When Ag₈SnTe₆ (No. 31) is calculated with r2SCAN+rVV10, the unit cell volume (30 atoms) is 806.1 Å³. When 3R-MoSSe (R3m) is calculated with PBE+D3(BJ), the unit cell volume (hexagonal axes) is 164.6 Å³ and the number of atoms in the cell is 9. We ran r2SCAN on W₂NiP₃ (No. 12) and found that its unit cell volume (Z = 4) is 336.0 Å³. We ran r2SCAN+U on In₃VO₆ (No. 73) and found that its unit cell volume is 995.2 Å³, its number of atoms in the cell is 80 and its volume per atom is 12.44 Å³. We ran r2SCAN+rVV10 on Nb₄InBi (No. 99) and found that its unit cell volume (6 atoms) is 126.8 Å³. When BiTe (Fm-3m) is calculated with SCAN, the unit cell volume (8 atoms) is 265.3 Å³. We ran r2SCAN+rVV10 on Na₄Tm₃ScTe₈ (No. 166) and found that its unit cell volume (hexagonal axes, Z = 3) is 1432 Å³. When L21 Rh₂MnSn is calculated with PBEsol, the unit cell volume (Z = 4) is 237.4 Å³. We ran r2SCAN on TaCN₃ (No. 167) and found that its unit cell volume (hexagonal axes) is 289.8 Å³ and its number of formula units Z is 6. We ran PBEsol on Cs₂KAlH₆ (No. 225) and found that its unit cell volume (Z = 4) is 665.5 Å³ and its volume per atom is 16.64 Å³. When Ti₆CSb (No. 148) is calculated with MACE-MPA-0 (machine-learned potential), the unit cell volume (hexagonal axes) is 386.0 Å³, the number of atoms in the cell is 24 and the volume per atom is 16.08 Å³. We ran SevenNet-l3i5 (machine-learned potential) on RbYMn2O6 (P-6m2) and found that its unit cell volume (10 atoms) is 129.9 Å³. We ran r2SCAN+rVV10 on Rb₂(NH₂)Cl (No. 11) and found that its unit cell volume is 257.9 Å³ and its number of formula units Z is 2. We ran r2SCAN+U+rVV10 on K2BaMnBr6 (P21/c) and found that its unit cell volume is 672.2 Å³ and its number of atoms in the cell is 20. When Ca₂Pt₂In (No. 15) is calculated with r2SCAN, the unit cell volume is 452.5 Å³ and the number of atoms in the cell is 20. When BaAl₂Te₄ (No. 66) is calculated with r2SCAN+rVV10, the unit cell volume (28 atoms) is 986.4 Å³.